{"formula": "BaYZn2Ge2", "sg": "P63/mmc", "xc": "r²SCAN", "electric field gradient Vzz at Ba [×10²¹ V/m²]": -6.81, "quadrupole asymmetry parameter for barium": 0.00, "magnitude of CQ(Ba) [MHz]": 38.8, "max. NQR freq. (Ba) [MHz]": 19.4, "electric field gradient Vzz at Y [×10²¹ V/m²]": 1.03, "quadrupole asymmetry parameter for yttrium": 0.00}